DFT results

MgRhF6 (P3) was studied in r²SCAN, where its unit cell volume (Z = 3) equals 290.1 Å³ and its volume per atom equals 12.09 Å³. FeNb4Te4 (Ibam) was studied in r2SCAN+rVV10, where its unit cell volume equals 940.3 Å³ and its number of formula units Z equals 4. Fe2BiSbO8 (Immm) was studied in r²SCAN, where its unit cell volume (Z = 2) equals 277.5 Å³. FeCo2Ni (P3m1) was studied in SevenNet-0 (machine-learned potential), where its unit cell volume (4 atoms) equals 41.39 Å³.